* Be2Ge2As3P in C2, P vacancy: DFT-HSE06 (+1/0) charge transition level above the VBM 0.33 eV, (+1/0) charge transition level below the CBM 0.99 eV, (0/−1) charge transition level above the VBM 0.70 eV, (0/−1) charge transition level below the CBM 0.62 eV